Calculated properties

PET-OMat-S+D3(BJ) (machine-learned potential) run on cubic SrZrO3 (Pm-3m) finished: unit cell volume (5 atoms) = 71.47 Å³
vdW-DF3-opt2 run on Zr4NiGe (I422, No. 97) finished: unit cell volume (12 atoms) = 226.2 Å³
RPBE run on LiInSe2 (lithium indium selenide) (I4/mcm, No. 140) finished: unit cell volume (Z = 4) = 408.1 Å³
r2SCAN+SOC run on BeLa2Sb2Te (P-6m2, No. 187) finished: unit cell volume = 233.9 Å³, number of atoms in the cell = 6